DFT results

| crystal | symmetry | case | method | remark | result |
|---|---|---|---|---|---|
| amorphous Al2O3 | - | substitutional Yb on the Al site | HSE | this method missed its lab check; a learned potential made the glass | site-to-site standard deviation of the vertical transition level (+1 → 0) relative to the valence band maximum 0.61 eV; site-to-site standard deviation of the vertical transition level (-1 → 0) relative to the valence band maximum 0.39 eV |
| In0.5625Al0.25Ga0.1875As/In0.8125Al0.1875As0.9375P0.0625 on InP(001) | - | - | HSE06 + SOC | - | CBO (second layer − the first layer) -0.104 eV; VBO (first layer − the second layer) -0.076 eV; calculated band gap of the first layer 0.981 eV; calculated band gap of the second layer 0.801 eV |
| Nb4MoRu3 | Pmmm | - | r²SCAN | - | electric field gradient (EFG) V_zz at molybdenum nuclei -7.66 ×10²¹ V/m²; Mo quadrupolar asymmetry parameter η_Q 0.02; modulus of the molybdenum nuclear quadrupole coupling e²Qq/h 4.07 MHz; highest Mo NQR frequency 1.22 MHz |
| Ca3Ir2Ga4 | C2/m | - | r²SCAN | - | density of electronic states at ε_F 0.39 per eV per atom |